| Formula | Space group | Case | Theory | Formation energy of the defect with the Fermi level at mid-gap, under growth conditions that favour it [eV] | Formation energy of the interstitial with the Fermi level at midgap, referenced to the pure element [eV] |
|---|---|---|---|---|---|
| Al₂ZnGeN₄ | I4̄2m | interstitial Ni | the study of a defect (r²SCAN, against HSE06's band edges) | 5.42 | 4.32 |